Simulation summary

A random alloy of AlSbAs (50.9% As) [F-43m] was studied in r2SCAN+rVV10, where its average Al–Sb bond length equals 2.64 Å and its average Al–As bond length equals 2.48 Å.
A random alloy of ScSe0.733As0.267 [Fm-3m] was studied in r2SCAN meta-GGA, where its average Sc–Se bond length equals 2.75 Å and its average Sc–As bond length equals 2.68 Å.
A random alloy of Nb0.25V0.75Al3 [I4/mmm] was studied in r2SCAN meta-GGA, where its average Nb–Al bond length equals 2.79 Å and its average V–Al bond length equals 2.75 Å.
Within r2SCAN meta-GGA, a random alloy of BeSSe (10.8% Se) [F-43m] is found to have an average Be–S bond length of 2.11 Å and an average Be–Se bond length of 2.20 Å.